AlGa3In2N6 [#146], C atom occupying a N lattice site (site 4 of 4), substitution level 1/12; r2SCAN; net spin moment of the cell 0.997 μB; largest spin moment on one atom 0.299 μB
RhSi3As2 [#1], Fe atom occupying a Rh lattice site (site 2 of 2), substitution level 1/6; r2SCAN; net spin moment of the cell 1 μB; largest spin moment on one atom 1.347 μB
orthorhombic copper germanate, Bi atom occupying a Cu lattice site, substitution level 1/6; rVV10 (remark: not the ground state; doubtful: two programs disagree under rVV10); net spin moment of the cell 4 μB; largest spin moment on one atom 0.547 μB
Rb3FrTe2 [#115], P atom occupying a Te lattice site, substitution level 1/8; PBEsol; net spin moment of the cell 1 μB; largest spin moment on one atom 0.739 μB
GaIn2ScO6 [#8], neutral In vacancy (site 2 of 2), 30-atom supercell; PBEsol; net spin moment of the cell 3 μB; largest spin moment on one atom 0.557 μB
ordered Sn0.25Si0.25Ge0.5 [#26], neutral Ge vacancy (site 1 of 2), 32-atom supercell; HSE06 (remark: doubtful); net spin moment of the cell 2 μB
aluminum titanate [#36], Si atom occupying an Al lattice site (site 1 of 2), substitution level 1/12; AM05; net spin moment of the cell 1 μB; largest spin moment on one atom 0.468 μB
Mn8N [#225], C atom occupying a N lattice site, substitution level 1/4; HSE06; net spin moment of the cell 121.5 μB; largest spin moment on one atom 4.071 μB
Pt3MgO8 [#166], neutral interstitial Cu atom, 48-atom supercell; optPBE-vdW (remark: doubtful); net spin moment of the cell 0.075 μB; largest spin moment on one atom 0.004 μB
In2BaS2Se2 [#66], P atom occupying a S lattice site, substitution level 1/8; PBEsol; net spin moment of the cell 1 μB; largest spin moment on one atom 0.457 μB
Nb2SrBa3O9 [#164], Na atom occupying a Ba lattice site (12-fold site), substitution level 1/9; WC; net spin moment of the cell 1 μB; largest spin moment on one atom 0.134 μB
copper(I) tetracyanoborate [#215], Bi atom occupying a C lattice site, substitution level 1/16; rev-vdW-DF2+U (remark: doubtful); net spin moment of the cell 0.334 μB; largest spin moment on one atom 0.080 μB
SnCdNa2O4 [#10], neutral Na antisite on the Sn site, 32-atom supercell; r2SCAN; net spin moment of the cell 3 μB; largest spin moment on one atom 0.469 μB
nickel germanate [#227], Si atom occupying a Ni lattice site, substitution level 1/8; GAM (remark: doubtful: the moment doesn't fit the electron count, so bands are partly filled on this k-mesh); net spin moment of the cell 13.88 μB; largest spin moment on one atom 1.516 μB
CmPd3 [#221], neutral Pd vacancy, 32-atom supercell; PBEsol; net spin moment of the cell 0.000 μB; largest spin moment on one atom 6.611 μB
Sr4IrO6 [R-3c], Rh substituting for Ir, 1 in 4; mTASK; net spin moment of the cell 4 μB; largest spin moment on one atom 0.894 μB
NaK2SbO4 [#82], neutral Sb vacancy, 32-atom supercell; PBEsol; net spin moment of the cell 5 μB; largest spin moment on one atom 1.151 μB
C40 chromium disilicide [#180], Li atom occupying a Si lattice site, substitution level 1/18; r2SCAN; net spin moment of the cell 3 μB; largest spin moment on one atom 0.711 μB
stannite-type SnHgCu2Te4, vanadium atom occupying a Sn lattice site, substitution level 1/4; PBEsol (remark: doubtful: the moment doesn't fit the electron count, so bands are partly filled on this k-mesh); net spin moment of the cell 0.898 μB; largest spin moment on one atom 1.399 μB
ZnCa2O3 [#36], P atom occupying an O lattice site (4-fold site), substitution level 1/24; PBEsol; net spin moment of the cell 1 μB; largest spin moment on one atom 0.236 μB
double perovskite Cs2NaSbCl6 [Fm-3m], neutral Na interstitial, 30-atom cell; TASK; net spin moment of the cell 1.009 μB; largest spin moment on one atom 0.414 μB
ilmenite cadmium metastannate, Lu atom occupying a Sn lattice site, substitution level 1/8; MS-PBEl; net spin moment of the cell 1 μB; largest spin moment on one atom 0.085 μB
rhombohedral LaAlO3 [R-3c], Zn substituting for Al, 1 in 14; LDA; net spin moment of the cell 1 μB; largest spin moment on one atom 0.094 μB